DFT results

DFT-r2SCAN predicts that SnZnTi in Amm2, #38 has a formation energy relative to the convex hull of 74 meV per atom, a cohesive energy (E_coh) of 3.35 eV per atom, a total density of states (TDOS) at EF of 0.47 per eV per atom, a γ_bare of 3.30 mJ/(mol K²), a mass per unit volume of 7.26 g/cm^3 and an energy of formation including the spin-orbit interaction of -0.212 eV per atom. DFT-r2SCAN gives Pt₆CoMn in P4/mmm, #123 a formation energy relative to the convex hull of 2 meV per atom, a cohesive energy (E_coh) of 5.57 eV per atom, a total density of states (TDOS) at EF of 0.85 per eV per atom, a γ_bare of 16.00 mJ/(mol K²), a mass per unit volume of 18.11 g/cm^3 and an energy of formation including the spin-orbit interaction of -0.301 eV per atom. DFT-r2SCAN predicts that Au₂RhCa₆ in P6̄2m, #189 has a formation energy relative to the convex hull of 0.0 meV per atom, a cohesive energy (E_coh) of 3.32 eV per atom, a total density of states (TDOS) at EF of 0.39 per eV per atom, a γ_bare of 8.28 mJ/(mol K²), a mass per unit volume of 5.01 g/cm^3 and an energy of formation including the spin-orbit interaction of -0.572 eV per atom. r2SCAN+rVV10 predicts that PdCaSr in P2₁/m, #11 has a formation energy relative to the convex hull of 22 meV per atom, a cohesive energy (E_coh) of 3.33 eV per atom, a total density of states (TDOS) at EF of 0.49 per eV per atom, a γ_bare of 3.48 mJ/(mol K²) and a mass per unit volume of 3.83 g/cm^3. DFT-r2SCAN gives Sc2TiAl3 in P63/mmc a formation energy relative to the convex hull of 42 meV per atom, a cohesive energy (E_coh) of 4.34 eV per atom, a total density of states (TDOS) at EF of 0.75 per eV per atom, a γ_bare of 10.68 mJ/(mol K²) and a mass per unit volume of 3.21 g/cm^3. r2SCAN+U gives Cu₃AgNa₄F₁₂ in Im3̄, #204 a formation energy relative to the convex hull of 100 meV per atom, a total density of states (TDOS) at EF of 0.72 per eV per atom, a γ_bare of 33.8 mJ/(mol K²) and a mass per unit volume of 4.08 g/cm^3. DFT-r2SCAN gives Sc4CoRh2 in R-3m a formation energy relative to the convex hull of 74 meV per atom, a cohesive energy (E_coh) of 5.17 eV per atom, a total density of states (TDOS) at EF of 0.59 per eV per atom, a γ_bare of 9.66 mJ/(mol K²) and a mass per unit volume of 5.77 g/cm^3. DFT-r2SCAN gives Ni₆NbSb in Pmm2, #25 a formation energy relative to the convex hull of 58 meV per atom, a cohesive energy (E_coh) of 4.76 eV per atom, a total density of states (TDOS) at EF of 0.68 per eV per atom, a γ_bare of 12.80 mJ/(mol K²), a mass per unit volume of 9.60 g/cm^3 and an energy of formation including the spin-orbit interaction of -0.145 eV per atom. DFT-r2SCAN predicts that L21 MnCo₂Ge has a formation energy relative to the convex hull of 0.0 meV per atom, a cohesive energy (E_coh) of 4.41 eV per atom, a total density of states (TDOS) at EF of 0.31 per eV per atom, a γ_bare of 2.92 mJ/(mol K²) and a mass per unit volume of 8.87 g/cm^3. DFT-r2SCAN predicts that Ni₇P₃ in R3̄, #148 has a formation energy relative to the convex hull of 31 meV per atom, a cohesive energy (E_coh) of 4.73 eV per atom, a total density of states (TDOS) at EF of 0.42 per eV per atom, a γ_bare of 9.9 mJ/(mol K²) and a mass per unit volume of 7.49 g/cm^3. r2SCAN+rVV10 predicts that Ti₂TeSe₃ in Pm, #6 has a formation energy relative to the convex hull of 4 meV per atom, a cohesive energy (E_coh) of 4.59 eV per atom, a total density of states (TDOS) at EF of 0.24 per eV per atom, a γ_bare of 3.48 mJ/(mol K²), a mass per unit volume of 5.40 g/cm^3 and an energy of formation including the spin-orbit interaction of -1.185 eV per atom. r2SCAN+rVV10 predicts that OsCsP in P4/nmm, #129 has a formation energy relative to the convex hull of 0.0 meV per atom, a cohesive energy (E_coh) of 4.74 eV per atom, a total density of states (TDOS) at EF of 0.38 per eV per atom, a γ_bare of 2.70 mJ/(mol K²), a mass per unit volume of 6.06 g/cm^3 and an energy of formation including the spin-orbit interaction of -0.421 eV per atom. DFT-r2SCAN gives GaInCu in P4/nmm, #129 a formation energy relative to the convex hull of 29 meV per atom, a cohesive energy (E_coh) of 3.10 eV per atom, a total density of states (TDOS) at EF of 0.31 per eV per atom, a γ_bare of 2.16 mJ/(mol K²) and a mass per unit volume of 7.48 g/cm^3. DFT-r2SCAN predicts that VHfSi in Pnma, #62 has a formation energy relative to the convex hull of 22 meV per atom, a cohesive energy (E_coh) of 6.00 eV per atom, a total density of states (TDOS) at EF of 0.58 per eV per atom, a γ_bare of 4.11 mJ/(mol K²), a mass per unit volume of 9.01 g/cm^3 and an energy of formation including the spin-orbit interaction of -0.763 eV per atom. r2SCAN+rVV10 gives Rb4Pu3HfTe8 in R-3m a formation energy relative to the convex hull of 5 meV per atom, a cohesive energy (E_coh) of 3.93 eV per atom, a total density of states (TDOS) at EF of 0.54 per eV per atom, a γ_bare of 20.2 mJ/(mol K²), a mass per unit volume of 6.32 g/cm^3 and an energy of formation including the spin-orbit interaction of -1.326 eV per atom. DFT-r2SCAN gives NiInNbSe3 in P21/m a formation energy relative to the convex hull of 78 meV per atom, a cohesive energy (E_coh) of 4.18 eV per atom, a total density of states (TDOS) at EF of 0.13 per eV per atom, a γ_bare of 1.80 mJ/(mol K²) and a mass per unit volume of 6.12 g/cm^3. r2SCAN+rVV10 gives LaYBiAs in R3m a formation energy relative to the convex hull of 75 meV per atom, a cohesive energy (E_coh) of 5.04 eV per atom, a total density of states (TDOS) at EF of 0.11 per eV per atom, a γ_bare of 1.08 mJ/(mol K²), a mass per unit volume of 7.06 g/cm^3 and an energy of formation including the spin-orbit interaction of -1.492 eV per atom. DFT-r2SCAN predicts that IrRu₂Nb in P4/mmm, #123 has a formation energy relative to the convex hull of 7 meV per atom, a cohesive energy (E_coh) of 6.90 eV per atom, a total density of states (TDOS) at EF of 0.93 per eV per atom, a γ_bare of 8.76 mJ/(mol K²), a mass per unit volume of 13.85 g/cm^3 and an energy of formation including the spin-orbit interaction of -0.366 eV per atom. r2SCAN+rVV10 predicts that Y₈Ge₃PTe₄ in R3̄m, #166 has a formation energy relative to the convex hull of 0.0 meV per atom, a cohesive energy (E_coh) of 5.32 eV per atom, a total density of states (TDOS) at EF of 0.17 per eV per atom, a γ_bare of 6.4 mJ/(mol K²), a mass per unit volume of 5.66 g/cm^3 and an energy of formation including the spin-orbit interaction of -1.535 eV per atom. r2SCAN+rVV10 gives MnCs₄Se₄ in Ccce, #68 a formation energy relative to the convex hull of 89 meV per atom, a cohesive energy (E_coh) of 3.10 eV per atom, a total density of states (TDOS) at EF of 0.15 per eV per atom, a γ_bare of 3.24 mJ/(mol K²) and a mass per unit volume of 4.21 g/cm^3. DFT-r2SCAN predicts that Ga₂Ag₇Ba₂ in C2/m, #12 has a formation energy relative to the convex hull of 82 meV per atom, a cohesive energy (E_coh) of 2.88 eV per atom, a total density of states (TDOS) at EF of 0.40 per eV per atom, a γ_bare of 10.4 mJ/(mol K²) and a mass per unit volume of 7.56 g/cm^3. DFT-r2SCAN predicts that AuNi₂Sc₂ in P4/mbm, #127 has a formation energy relative to the convex hull of 53 meV per atom, a cohesive energy (E_coh) of 4.74 eV per atom, a total density of states (TDOS) at EF of 0.72 per eV per atom, a γ_bare of 8.45 mJ/(mol K²), a mass per unit volume of 8.40 g/cm^3 and an energy of formation including the spin-orbit interaction of -0.597 eV per atom. r2SCAN+rVV10 gives Y10B2Br15 in P-1 a formation energy relative to the convex hull of 0.0 meV per atom, a cohesive energy (E_coh) of 4.67 eV per atom, a total density of states (TDOS) at EF of 0.31 per eV per atom, a γ_bare of 19.7 mJ/(mol K²) and a mass per unit volume of 4.65 g/cm^3. DFT-r2SCAN predicts that NiHfON in P21/m has a formation energy relative to the convex hull of 504 meV per atom, a cohesive energy (E_coh) of 6.15 eV per atom, a total density of states (TDOS) at EF of 0.25 per eV per atom, a γ_bare of 2.32 mJ/(mol K²), a mass per unit volume of 10.59 g/cm^3 and an energy of formation including the spin-orbit interaction of -1.486 eV per atom.